Calculated properties

| Compound | Space group | Functional | Result |
|---|---|---|---|
| Sn₇Be₈GeAs₁₆ | I-4, no. 82 | r2SCANh | cell volume V 1393 Å³; number of atoms in the cell 64 |
| R-niobium pentoxide | - | PET-OMAD-S+D3(BJ) (machine-learned potential) | cell volume V (Z = 2) 192.7 Å³ |
| PtOs₃ | P6₃/mmc, no. 194 | r2SCAN | cell volume V (8 atoms) 114.2 Å³ |
| half-Heusler BiPdSc | - | SCAN | cell volume V 265.9 Å³; number of atoms in the cell 12 |
| tetragonal stannous fluoride | - | r2SCAN | cell volume V (Z = 4) 220.0 Å³; volume per atom 18.33 Å³ |
| Ca2CuNiGe2 | P-4m2 | r2SCAN | cell volume V 116.7 Å³; number of formula units Z 1 |
| Al₂Ga₃InP₆ | P3m1, no. 156 | r2SCAN | cell volume V 254.2 Å³; number of formula units Z 1 |
| RuGe | Pnma, no. 62 | HISS | cell volume V (8 atoms) 114.4 Å³ |
| Nb₉Ti₇ | P-43m, no. 215 | r2SCAN | cell volume V (16 atoms) 284.5 Å³ |
| LiSbSe₂ | Pmmn, no. 59 | r2SCAN | cell volume V (Z = 2) 187.4 Å³ |
| Bi₃SbS₄Br₄ | P1, no. 1 | LDA | cell volume V (12 atoms) 312.8 Å³ |
| Co₆Zr₃Ge₂ | Im-3m, no. 229 | r2SCAN | cell volume V 634.9 Å³; number of atoms in the cell 44 |
| TaTiCSi | P4/mmm, no. 123 | PBE | cell volume V 55.90 Å³; number of atoms in the cell 4 |
| wüstite (iron(II) oxide) | - | RPBE | cell volume V (8 atoms) 83.05 Å³ |
| Hf₂N₂S | P-3m1, no. 164 | r2SCAN | cell volume V 71.20 Å³; number of formula units Z 1; volume per atom 14.24 Å³ |
| In₃Se₂S₂ | C2/m, no. 12 | r2SCAN | cell volume V (Z = 2) 336.2 Å³ |